DFT results

compound & space group & theory & result \\
\hline
PaVO5 & Pma2 & r2SCAN & unit cell volume 188.7 Å³; number of formula units Z 2 \\
TlPbI$_{3}$ & R$\bar{3}$ & r2SCAN & volume of the conventional unit cell (hexagonal axes) 1415 Å³; number of atoms in the cell 30 \\
Zr$_{2}$TiC & P$\bar{6}$m2 & PBEsol & conventional cell volume 133.2 Å³; number of formula units Z 2; volume per atom 16.65 Å³ \\
LuCoC$_{2}$ & Amm2 & vdW-DF3-opt2 & volume of the conventional unit cell 89.92 Å³; number of formula units Z 2 \\